Calculated properties

With r2SCAN+U+rVV10, we obtain for MnBr2 in R-3m, rhombohedral a cell volume V (hexagonal axes) of 242.5 Å³ and a number of formula units Z of 3.

Calculations on FeAsSiO in P4mm, tetragonal with r²SCAN (remark: not the ground state) yield a cell volume V of 138.1 Å³ and a number of formula units Z of 2.

Calculations on WMoBi2I2 in P-6m2 with LDA yield a cell volume V of 146.8 Å³ and a number of formula units Z of 1.

Calculations on VFeHgO4 in F-43m, cubic with r2SCAN+U yield a cell volume V (28 atoms) of 560.0 Å³ and a volume per atom of 20.00 Å³.

With r²SCAN, we obtain for In2Y2Se in R-3m, rhombohedral a cell volume V (hexagonal axes, Z = 3) of 390.0 Å³.

With PBEsol, we obtain for Zn4MgSe3Te2 in R3m, rhombohedral a cell volume V (hexagonal axes) of 763.5 Å³ and a number of formula units Z of 3.

Calculations on Ag8Ta(BC4N4)7(CN)4 in R3 with r²SCAN yield a cell volume V (hexagonal axes) of 4553 Å³ and a number of atoms in the cell of 240.

Calculations on 2H-NiSrO3 with PET-OMat-S+D3(BJ) (machine-learned potential) yield a cell volume V (Z = 2) of 118.7 Å³ and a volume per atom of 11.87 Å³.

With r²SCAN, we obtain for NaHf4IrBi2 in I4/mcm a cell volume V of 707.5 Å³ and a number of atoms in the cell of 32.

With SevenNet-l3i5 (machine-learned potential), we obtain for MoVNb2C4 in R3m, rhombohedral a cell volume V (hexagonal axes, 24 atoms) of 255.4 Å³.

Calculations on bcc Mo with LDA yield a cell volume V (2 atoms) of 30.23 Å³ and a volume per atom of 15.12 Å³.

Calculations on ordered Cd0.4Zn0.6O in Cm, monoclinic with PET-MAD-S 1.6 (machine-learned potential) yield a cell volume V (20 atoms) of 266.7 Å³.

With r²SCAN, we obtain for PdK4P2 in R-3m, rhombohedral a cell volume V (hexagonal axes, 21 atoms) of 711.0 Å³.

Calculations on CoVTa in P4/nbm, tetragonal with r²SCAN yield a cell volume V of 334.4 Å³ and a number of atoms in the cell of 24.

Calculations on In3ZnPSe4 in P1, triclinic with PET-MAD-S 1.6 (machine-learned potential) yield a cell volume V of 244.3 Å³ and a number of atoms in the cell of 9.

With PBEsol, we obtain for ZnHgMg2Se4 in R3m, rhombohedral a cell volume V (hexagonal axes) of 620.2 Å³ and a number of formula units Z of 3.

With r2SCAN+rVV10, we obtain for Bi2In5 in C2/m, monoclinic a cell volume V of 408.5 Å³ and a number of formula units Z of 2.

Calculations on MgPb2Br6 in P-3m1, trigonal with PBE yield a cell volume V (Z = 1) of 287.3 Å³ and a volume per atom of 31.92 Å³.

Calculations on Ga2CuPN4 in I-4, tetragonal with r²SCAN yield a cell volume V (16 atoms) of 166.2 Å³.

Calculations on MgSc3Ru2 in P4/mmm with OFR2 yield a cell volume V of 111.5 Å³ and a number of formula units Z of 1.

With PET-MAD-S 1.6 (machine-learned potential), we obtain for MoNaLiSe4 in I-4, tetragonal a cell volume V of 449.5 Å³, a number of formula units Z of 2 and a volume per atom of 32.10 Å³.

Calculations on RbU(SO4)2 in P63/mmc with r2SCAN+U yield a cell volume V of 346.3 Å³, a number of formula units Z of 2 and a volume per atom of 14.43 Å³.

With r²SCAN, we obtain for GaCaGe in P6_3/mmc, hexagonal a cell volume V of 265.8 Å³ and a number of atoms in the cell of 12.

Calculations on Ga3Y6Ca2Si in I4mm, tetragonal with HSE06 yield a cell volume V of 664.5 Å³ and a number of formula units Z of 2.